DFT results

## AgAs3O8 (C2/m)
r²SCAN results
computed energy band gap: 1.08 eV